## MoTi3C4 in I4/mmm, No. 139
rev-vdW-DF2 results
density of states N(E) averaged over approximately EF ± 0.2 eV: 0.304 states/eV per atom

## SnAsSe3, nanosheet, parallel-stacked bilayer with Se directly above non-interfacial Se
BEEF-vdW results
density of states N(E) averaged over approximately EF ± 0.2 eV: 0.588 states/eV per atom
interlayer binding energy Eb of the two sheets: 0.210 J/m²

## tungsten phosphide in P-6m2, No. 187
rSCAN results
density of states N(E) averaged over approximately EF ± 0.2 eV: 0.371 states/eV per atom
⟨vF⟩: 6.946 10⁵ m/s

## VW in Cmmm, No. 65
LDA results
density of states N(E) averaged over approximately EF ± 0.2 eV: 0.847 states/eV per atom
⟨vF⟩: 5.385 10⁵ m/s
Drude plasma energy ħω_p averaged over directions: 7.599 eV
product of resistivity and electron mean free path, averaged over directions: 5.839 10⁻¹⁶ Ω m²

## Au7Mn2 in P-31m, No. 162
PBEsol results
remark: not the ground state
density of states N(E) averaged over approximately EF ± 0.2 eV: 0.453 states/eV per atom
spin polarisation in the vicinity of the Fermi level: -38.98 %
largest on-site spin moment: 3.937 Bohr magnetons

## Hf5C2Ge2Sn in R3m, No. 160
PBEsol results
density of states N(E) averaged over approximately EF ± 0.2 eV: 0.509 states/eV per atom

## NbMoSSe3 in P3m1, No. 156
r²SCAN+D3(BJ) results
density of states N(E) averaged over approximately EF ± 0.2 eV: 0.448 states/eV per atom

## RhNiP in P4/nmm, No. 129
HSE06 results
density of states N(E) averaged over approximately EF ± 0.2 eV: 0.088 states/eV per atom

## Pd6CdSb in P4/mmm, No. 123, at the lattice parameters of Pd6InSb
PBEsol results
density of states N(E) averaged over approximately EF ± 0.2 eV: 0.688 states/eV per atom

## Mo2CuRh in P4/mmm, on the lattice of Mo2IrRh
MS2 results
density of states N(E) averaged over approximately EF ± 0.2 eV: 0.996 states/eV per atom
⟨vF⟩: 3.501 10⁵ m/s

## Lu2SiS in R-3m, No. 166
LDA results
density of states N(E) averaged over approximately EF ± 0.2 eV: 0.289 states/eV per atom
⟨vF⟩: 4.613 10⁵ m/s

## epsilon-dititanium nitride in P42/mnm, No. 136
HISS results
density of states N(E) averaged over approximately EF ± 0.2 eV: 0.338 states/eV per atom

## RhPt2Bi4 in C2/m, No. 12, (001) surface plane, film thickness 6.1 Å
MS1 results
remark: doubtful
density of states N(E) averaged over approximately EF ± 0.2 eV: 0.659 states/eV per atom

## BaPd2Cu3 in P6/mmm, No. 191
LDA results
density of states N(E) averaged over approximately EF ± 0.2 eV: 0.297 states/eV per atom

## BaCa2Zn2 in Cmmm, No. 65
HISS results
density of states N(E) averaged over approximately EF ± 0.2 eV: 0.607 states/eV per atom
isotropic shear modulus μ (Hill approximation): 13.74 GPa
isotropic Young's modulus in the Voigt–Reuss–Hill (VRH) scheme: 33.78 GPa
VRH Poisson's ratio: 0.229
aggregate compressional wave velocity VP: 3.445 km s⁻¹
transverse wave speed cT in a polycrystalline solid: 2.042 km s⁻¹

## Mn2CoSn in F-43m
HSE06 results
density of states N(E) averaged over approximately EF ± 0.2 eV: 0.224 states/eV per atom
spin polarisation in the vicinity of the Fermi level: 11.48 %
largest on-site spin moment: 3.948 Bohr magnetons

## Pt2CuAl in P2/m, -2% uniaxial strain along [001]
r2SCAN results
density of states N(E) averaged over approximately EF ± 0.2 eV: 0.448 states/eV per atom
⟨vF⟩: 5.341 10⁵ m/s
total energy per atom referenced to zero strain: 1.679 meV atom⁻¹
uniaxial stress (tension positive): -1.093 GPa

## MgPd2Sb in Fm-3m, (110) surface, 4.6 Å film
HSE03+SOC results
density of states N(E) averaged over approximately EF ± 0.2 eV: 0.388 states/eV per atom

## nickel diselenide in P-3m1, No. 164, ε_biax = +2.4% in the (0001) plane, all other strains zero
r²SCAN+D3(BJ) results
density of states N(E) averaged over approximately EF ± 0.2 eV: 0.455 states/eV per atom
⟨vF⟩: 4.708 10⁵ m/s
total energy per atom referenced to zero strain: 14.65 meV atom⁻¹
average in-plane stress (tensile positive): 5.181 GPa

## AuIn in P63/mmc, No. 194
LDA results
density of states N(E) averaged over approximately EF ± 0.2 eV: 0.409 states/eV per atom
⟨vF⟩: 10.48 10⁵ m/s

## Mn2CoPt2Pd3 in Amm2, No. 38, pressurized to 10 GPa
r2SCAN results
density of states N(E) averaged over approximately EF ± 0.2 eV: 0.476 states/eV per atom
spin polarisation in the vicinity of the Fermi level: -14.71 %
largest on-site spin moment: 3.885 Bohr magnetons

## TaNiGa in P-62m, No. 189
r2SCAN results
density of states N(E) averaged over approximately EF ± 0.2 eV: 0.413 states/eV per atom

## NpRu2Si2 in I4/mmm, No. 139, (100) surface plane, film thickness 4.1 Å
v2-sregTM results
density of states N(E) averaged over approximately EF ± 0.2 eV: 1.161 states/eV per atom
spin polarisation in the vicinity of the Fermi level: 42.79 %
largest on-site spin moment: 3.616 Bohr magnetons

## TiIr in P4/mmm, -2.4% uniaxial strain along [001], other dimensions held
HSE06 results
density of states N(E) averaged over approximately EF ± 0.2 eV: 0.603 states/eV per atom
⟨vF⟩: 5.606 10⁵ m/s
uniaxial stress (tension positive): -9.196 GPa

## 1T-vanadium diselenide, [0001] axis strained uniaxially by -2%
r²SCAN+rVV10 results
density of states N(E) averaged over approximately EF ± 0.2 eV: 0.539 states/eV per atom
⟨vF⟩: 1.861 10⁵ m/s
spin polarisation in the vicinity of the Fermi level: 83.17 %
largest on-site spin moment: 1.321 Bohr magnetons

## CaPdZnGa2 in I-4m2, at 2.5 GPa
PBEsol results
density of states N(E) averaged over approximately EF ± 0.2 eV: 0.451 states/eV per atom

## Ca3Hg2Ga in P4/mmm, No. 123
HSE06 results
density of states N(E) averaged over approximately EF ± 0.2 eV: 0.443 states/eV per atom

## Ni3Sn4 in C2/m, No. 12, [100] axis strained uniaxially by -1.2%
PBEsol results
remark: doubtful: the average over energy may be far from the value at the Fermi level itself, and can even change the other way
density of states N(E) averaged over approximately EF ± 0.2 eV: 0.402 states/eV per atom

## ZrNbSi2 in P-6m2, No. 187, pressurized to 5 GPa
HSE06 results
density of states N(E) averaged over approximately EF ± 0.2 eV: 0.355 states/eV per atom
⟨vF⟩: 7.154 10⁵ m/s

## CrMn2Ni in Fm-3m, No. 225, ε_biax = +3.6% in the (001) plane, all other strains zero
optPBE-vdW results
remark: doubtful
density of states N(E) averaged over approximately EF ± 0.2 eV: 1.230 states/eV per atom
⟨vF⟩: 2.221 10⁵ m/s
spin polarisation in the vicinity of the Fermi level: -26.16 %
largest on-site spin moment: 2.973 Bohr magnetons
total energy per atom referenced to zero strain: 22.11 meV atom⁻¹
average in-plane stress (tensile positive): 7.024 GPa

## Zr5Tl in Cmmm, No. 65
AM05 results
density of states N(E) averaged over approximately EF ± 0.2 eV: 1.185 states/eV per atom

## NbSn2S3Se3 in R3, No. 146, pressurized to 2 GPa
LDA results
remark: doubtful: the average over energy may be far from the value at the Fermi level itself, and can even change the other way
density of states N(E) averaged over approximately EF ± 0.2 eV: 0.237 states/eV per atom